{"formula": "orthorhombic perovskite caesium calcium iodide", "xc": "r²SCAN+rVV10", "average partial charge on cesium by Bader partitioning [e]": 0.84, "average partial charge on calcium by Bader partitioning [e]": 1.53, "average partial charge on iodine by Bader partitioning [e]": -0.79}
{"formula": "B5H2LiO9", "sg": "#14", "xc": "DFT (r2SCAN)", "average partial charge on lithium by Bader partitioning [e]": 0.91, "average partial charge on hydrogen by Bader partitioning [e]": 0.65, "average partial charge on boron by Bader partitioning [e]": 2.43, "average partial charge on oxygen by Bader partitioning [e]": -1.60}
{"formula": "CaPdGaGe2", "sg": "I4mm", "xc": "DFT (r2SCAN)", "average partial charge on calcium by Bader partitioning [e]": 1.44, "average partial charge on palladium by Bader partitioning [e]": -0.90, "average partial charge on gallium by Bader partitioning [e]": -0.06, "average partial charge on germanium by Bader partitioning [e]": -0.24}
{"formula": "Sc6O5", "sg": "C2/m", "xc": "DFT (r2SCAN)", "average partial charge on scandium by Bader partitioning [e]": 1.34, "average partial charge on oxygen by Bader partitioning [e]": -1.60}
{"formula": "B4H12O3Sr3", "sg": "#36", "xc": "DFT (r2SCAN)", "average partial charge on strontium by Bader partitioning [e]": 1.65, "average partial charge on hydrogen by Bader partitioning [e]": -0.66, "average partial charge on boron by Bader partitioning [e]": 1.94, "average partial charge on oxygen by Bader partitioning [e]": -1.61}
{"formula": "SeSn3Te2", "sg": "#15", "xc": "r²SCAN+rVV10", "average partial charge on tin by Bader partitioning [e]": 0.76, "average partial charge on tellurium by Bader partitioning [e]": -0.69, "average partial charge on selenium by Bader partitioning [e]": -0.89}
{"formula": "Hf2MoC3", "sg": "P-3m1", "xc": "DFT (r2SCAN)", "average partial charge on hafnium by Bader partitioning [e]": 2.06, "average partial charge on molybdenum by Bader partitioning [e]": 1.48, "average partial charge on carbon by Bader partitioning [e]": -1.87}
{"formula": "Ba3Ge2Te6", "sg": "#139", "xc": "r²SCAN+rVV10", "average partial charge on barium by Bader partitioning [e]": 1.45, "average partial charge on germanium by Bader partitioning [e]": 0.39, "average partial charge on tellurium by Bader partitioning [e]": -0.85}